DFT results

With r2SCAN, we obtain for Y2CoAl3 (space group P6_3/mmc, no. 194) a field gradient Vzz (Al) of -1.74 ×10²¹ V/m², a field gradient's asymmetry (Al) of 0.61, a quadrupole coupling size (Al) of 6.18 MHz and a highest NQR line (Al) of 1.75 MHz.
Calculations on Cs2V2O6·H2O (space group Pbcm, no. 57) with r2SCAN yield a field gradient Vzz (V) of -3.77 ×10²¹ V/m², a field gradient's asymmetry (V) of 0.66, a quadrupole coupling size (V) of 4.75 MHz, a highest NQR line (V) of 0.970 MHz, a field gradient Vzz (H) of 3.64 ×10²¹ V/m² and a field gradient's asymmetry (H) of 0.11.
Calculations on Ba2CdZnAs2F2 (space group P-4m2, no. 115) with r2SCAN yield a field gradient Vzz (Zn) of -0.66 ×10²¹ V/m², a field gradient's asymmetry (Zn) of 0.00, a quadrupole coupling size (Zn) of 1.94 MHz, a highest NQR line (Zn) of 0.583 MHz, a field gradient Vzz (As) of -2.18 ×10²¹ V/m² and a field gradient's asymmetry (As) of 0.89.
Calculations on CrPd14Cu (space group P4/mmm, no. 123) with r2SCAN yield a field gradient Vzz (Cr) of 1.06 ×10²¹ V/m², a field gradient's asymmetry (Cr) of 0.00, a quadrupole coupling size (Cr) of 3.84 MHz, a highest NQR line (Cr) of 1.92 MHz, a field gradient Vzz (Cu) of 0.84 ×10²¹ V/m² and a field gradient's asymmetry (Cu) of 0.00.
Calculations on thallium copper carbonate (Tl2Cu(CO3)2) (space group P2_1/c, no. 14) with r²SCAN+U yield a field gradient Vzz (Cu) of -15.2 ×10²¹ V/m², a field gradient's asymmetry (Cu) of 0.05, a quadrupole coupling size (Cu) of 81.0 MHz and a highest NQR line (Cu) of 40.5 MHz.
Calculations on TlPt2Se3 (space group P-3m1, no. 164) with r2SCAN yield a field gradient Vzz (Tl) of -16.0 ×10²¹ V/m², a field gradient's asymmetry (Tl) of 0.00, a field gradient Vzz (Se) of -11.1 ×10²¹ V/m² and a field gradient's asymmetry (Se) of 0.02.
Calculations on Ca3Ge2 (space group P4/mbm, no. 127) with r2SCAN yield a field gradient Vzz (Ge) of -8.30 ×10²¹ V/m², a quadrupole coupling size (Ge) of 39.4 MHz and a highest NQR line (Ge) of 6.37 MHz.
Calculations on Mg5ZnIn6 (space group Immm, no. 71) with r2SCAN yield a field gradient Vzz (Zn) of -0.90 ×10²¹ V/m², a field gradient's asymmetry (Zn) of 0.89, a quadrupole coupling size (Zn) of 2.67 MHz and a highest NQR line (Zn) of 0.718 MHz.